Compound, Space group, Method, Result
LiSb2Te, P-3m1, r2SCAN meta-GGA, cell volume (Z = 1) 106.7 Å³; volume per atom 26.68 Å³
TiRhAu, "C2/c, No. 15", HSE06 hybrid DFT, cell volume (12 atoms) 185.3 Å³; volume per atom 15.44 Å³
chalcopyrite AgGaSe2, -, HSE06 hybrid DFT, cell volume (16 atoms) 401.2 Å³
Sr2BiTaO6, "Pmm2, No. 25", vdW-DF2, cell volume (10 atoms) 180.7 Å³